Calculated properties

Crystal, Symmetry, Method, Direction-averaged hole mass from G0W0 [m_0]
In3AlP4, "P-43m, No. 215", "G₀W₀@r2SCAN, with spin-orbit coupling where it matters, averaged at 300 K, over all directions", 0.69